{"formula": "Sc₄RhGa₃(110) surface", "sg": "P4/mmm, no. 123", "case": "7.0 Å film", "xc": "r2SCAN+SOC", "DOS within ~0.2 eV of EF [states/eV per atom]": 0.869}